Formula & Symmetry & Case & Functional & Result \\
\hline
cubic RuOsSi$_{2}$ & Fm$\bar{3}$m, #225 & element: Ru & PBEsol, harmonic & ratio of the lowest phonon gap's upper edge to its lower (1 if there is no gap) by PBEsol 1.11; zero-point energy by PBEsol 45.2 meV per atom; vibrational entropy at 298 K by PBEsol 98.4 J/(mol K); mean frequency of Ru's vibrations by PBEsol 201 cm⁻¹; mean force constant of Ru by PBEsol 257 N/m; root-mean-square displacement of Ru along one axis at 0 K by PBEsol 0.0304 Å \\
tetragonal TaSiSb & P4/nmm, #129 & element: Sb & PBEsol, harmonic & ratio of the lowest phonon gap's upper edge to its lower (1 if there is no gap) by PBEsol 1.03; zero-point energy by PBEsol 38.3 meV per atom; vibrational entropy at 298 K by PBEsol 86.7 J/(mol K); mean frequency of Sb's vibrations by PBEsol 153 cm⁻¹; mean force constant of Sb by PBEsol 180 N/m; root-mean-square displacement of Sb along one axis at 0 K by PBEsol 0.0317 Å \\
tetragonal CuPdPtS$_{3}$ & P$\bar{4}$m2, #115 & element: Cu & PBEsol, harmonic & ratio of the lowest phonon gap's upper edge to its lower (1 if there is no gap) by PBEsol 1.36; zero-point energy by PBEsol 43.3 meV per atom; vibrational entropy at 298 K by PBEsol 172.2 J/(mol K); harmonic heat capacity at 298 K by PBEsol 132.0 J/(mol K); mean frequency of Cu's vibrations by PBEsol 154 cm⁻¹; root-mean-square displacement of Cu along one axis at 298 K by PBEsol 0.111 Å \\
hexagonal ScAuSi & P$\bar{6}$m2, #187 & element: Au & PBEsol, harmonic & ratio of the lowest phonon gap's upper edge to its lower (1 if there is no gap) by PBEsol 1.2; zero-point energy by PBEsol 36.4 meV per atom; vibrational entropy at 298 K by PBEsol 93.9 J/(mol K); mean frequency of Au's vibrations by PBEsol 99 cm⁻¹; mean force constant of Au by PBEsol 141 N/m; root-mean-square displacement of Au along one axis at 0 K by PBEsol 0.0314 Å \\
orthorhombic Ba$_{3}$O$_{2}$Te & Immm, #71 & - & PBEsol, harmonic & ratio of the lowest phonon gap's upper edge to its lower (1 if there is no gap) by PBEsol 1; zero-point energy by PBEsol 26.2 meV per atom; vibrational entropy at 298 K by PBEsol 244.2 J/(mol K); harmonic heat capacity at 298 K by PBEsol 142.2 J/(mol K) \\
orthorhombic CsYZnSe$_{3}$ & Cmcm, #63 & element: Cs & PBEsol, harmonic & ratio of the lowest phonon gap's upper edge to its lower (1 if there is no gap) by PBEsol 1; zero-point energy by PBEsol 22.7 meV per atom; vibrational entropy at 298 K by PBEsol 253.2 J/(mol K); mean frequency of Cs's vibrations by PBEsol 52 cm⁻¹; mean force constant of Cs by PBEsol 24 N/m; root-mean-square displacement of Cs along one axis at 0 K by PBEsol 0.0519 Å \\
cubic LiMgPtSn & F$\bar{4}$3m, #216 & element: Pt & PBEsol, harmonic & ratio of the lowest phonon gap's upper edge to its lower (1 if there is no gap) by PBEsol 1.13; zero-point energy by PBEsol 35.5 meV per atom; vibrational entropy at 298 K by PBEsol 132.0 J/(mol K); mean frequency of Pt's vibrations by PBEsol 81 cm⁻¹; mean force constant of Pt by PBEsol 90 N/m; root-mean-square displacement of Pt along one axis at 0 K by PBEsol 0.0355 Å \\
CsCuSe & Cmcm & element: Cu & PBEsol, harmonic & ratio of the lowest phonon gap's upper edge to its lower (1 if there is no gap) by PBEsol 1.28; zero-point energy by PBEsol 19.6 meV per atom; vibrational entropy at 298 K by PBEsol 147.6 J/(mol K); harmonic heat capacity at 298 K by PBEsol 72.3 J/(mol K); mean frequency of Cu's vibrations by PBEsol 143 cm⁻¹; root-mean-square displacement of Cu along one axis at 298 K by PBEsol 0.159 Å \\
Tm3Lu3AuBi2 & P-62m & - & PBEsol, harmonic & ratio of the lowest phonon gap's upper edge to its lower (1 if there is no gap) by PBEsol 1; zero-point energy by PBEsol 15.1 meV per atom; vibrational entropy at 298 K by PBEsol 452.7 J/(mol K) \\
hexagonal LiBeSb & P6$_{3}$mc, #186 & element: Sb & PBEsol, harmonic & ratio of the lowest phonon gap's upper edge to its lower (1 if there is no gap) by PBEsol 1.46; zero-point energy by PBEsol 50.2 meV per atom; vibrational entropy at 298 K by PBEsol 73.8 J/(mol K); mean frequency of Sb's vibrations by PBEsol 120 cm⁻¹; mean force constant of Sb by PBEsol 129 N/m; root-mean-square displacement of Sb along one axis at 0 K by PBEsol 0.0365 Å \\
cubic CsKNaSb & F$\bar{4}$3m, #216 & element: Na & PBEsol, harmonic & ratio of the lowest phonon gap's upper edge to its lower (1 if there is no gap) by PBEsol 1.18; zero-point energy by PBEsol 15.4 meV per atom; vibrational entropy at 298 K by PBEsol 204.8 J/(mol K); mean frequency of Na's vibrations by PBEsol 108 cm⁻¹; mean force constant of Na by PBEsol 17 N/m; root-mean-square displacement of Na along one axis at 0 K by PBEsol 0.0888 Å \\
tetragonal BaHoFe$_{2}$O$_{5}$ & P4/mmm, #123 & - & PBEsol, harmonic & ratio of the lowest phonon gap's upper edge to its lower (1 if there is no gap) by PBEsol 1; zero-point energy by PBEsol 49.8 meV per atom; vibrational entropy at 298 K by PBEsol 227.7 J/(mol K) \\
hexagonal Zr$_{9}$Be$_{8}$Si$_{4}$Te$_{3}$ & P$\bar{6}$2m, #189 & - & PBEsol, harmonic & ratio of the lowest phonon gap's upper edge to its lower (1 if there is no gap) by PBEsol 1.29; zero-point energy by PBEsol 57.6 meV per atom; vibrational entropy at 298 K by PBEsol 535 J/(mol K) \\
cubic Rh$_{3}$Pb$_{7}$ & Im$\bar{3}$m, #229 & - & PBEsol, harmonic & ratio of the lowest phonon gap's upper edge to its lower (1 if there is no gap) by PBEsol 1.05; zero-point energy by PBEsol 16.6 meV per atom; vibrational entropy at 298 K by PBEsol 486 J/(mol K) \\
CsLuCd2Te4 & P3m1 & - & PBEsol, harmonic & ratio of the lowest phonon gap's upper edge to its lower (1 if there is no gap) by PBEsol 1; zero-point energy by PBEsol 16.8 meV per atom; vibrational entropy at 298 K by PBEsol 396.0 J/(mol K) \\
BaPtO3 & P63mc & - & PBEsol, harmonic & ratio of the lowest phonon gap's upper edge to its lower (1 if there is no gap) by PBEsol 1.13; zero-point energy by PBEsol 58.7 meV per atom; vibrational entropy at 298 K by PBEsol 122.5 J/(mol K) \\
tetragonal W$_{5}$SiB$_{2}$ & I4/mcm, #140 & - & PBEsol, harmonic & ratio of the lowest phonon gap's upper edge to its lower (1 if there is no gap) by PBEsol 1.81; zero-point energy by PBEsol 50.6 meV per atom; vibrational entropy at 298 K by PBEsol 208.8 J/(mol K) \\
double perovskite Cs$_{2}$NaScF$_{6}$ & - & - & PBEsol, harmonic & ratio of the lowest phonon gap's upper edge to its lower (1 if there is no gap) by PBEsol 1.12; zero-point energy by PBEsol 37.3 meV per atom; vibrational entropy at 298 K by PBEsol 323 J/(mol K); harmonic heat capacity at 298 K by PBEsol 226 J/(mol K) \\
cubic Ru$_{2}$ZnSi & Fm$\bar{3}$m, #225 & element: Zn & PBEsol, harmonic & ratio of the lowest phonon gap's upper edge to its lower (1 if there is no gap) by PBEsol 1; zero-point energy by PBEsol 38.0 meV per atom; vibrational entropy at 298 K by PBEsol 113.2 J/(mol K); mean frequency of Zn's vibrations by PBEsol 216 cm⁻¹; mean force constant of Zn by PBEsol 196 N/m; root-mean-square displacement of Zn along one axis at 0 K by PBEsol 0.0373 Å \\
cubic LiPd$_{2}$Si & Fm$\bar{3}$m, #225 & - & PBEsol, harmonic & ratio of the lowest phonon gap's upper edge to its lower (1 if there is no gap) by PBEsol 1.51; zero-point energy by PBEsol 43.1 meV per atom; vibrational entropy at 298 K by PBEsol 114.8 J/(mol K) \\
hexagonal V$_{3}$MoP$_{4}$ & P$\bar{6}$m2, #187 & - & PBEsol, harmonic & ratio of the lowest phonon gap's upper edge to its lower (1 if there is no gap) by PBEsol 1; zero-point energy by PBEsol 57.2 meV per atom; vibrational entropy at 298 K by PBEsol 151.2 J/(mol K) \\
trigonal PtBeSi$_{3}$ & P3m1, #156 & - & PBEsol, harmonic & ratio of the lowest phonon gap's upper edge to its lower (1 if there is no gap) by PBEsol 1.12; zero-point energy by PBEsol 52.0 meV per atom; vibrational entropy at 298 K by PBEsol 126.5 J/(mol K) \\
rhombohedral CuNiMn$_{2}$O$_{6}$ & R3, #146 & - & PBEsol, harmonic & ratio of the lowest phonon gap's upper edge to its lower (1 if there is no gap) by PBEsol 1.02; zero-point energy by PBEsol 70.0 meV per atom; vibrational entropy at 298 K by PBEsol 164 J/(mol K); harmonic heat capacity at 298 K by PBEsol 187 J/(mol K) \\
cubic CsPaS$_{3}$ & Pm$\bar{3}$m, #221 & element: Cs & PBEsol, harmonic & ratio of the lowest phonon gap's upper edge to its lower (1 if there is no gap) by PBEsol 1.39; zero-point energy by PBEsol 26.1 meV per atom; vibrational entropy at 298 K by PBEsol 202.0 J/(mol K); harmonic heat capacity at 298 K by PBEsol 118.5 J/(mol K); frequency of the octahedra's tilt (negative if imaginary) by PBEsol 58 cm⁻¹; mean frequency of Cs's vibrations by PBEsol 57 cm⁻¹ \\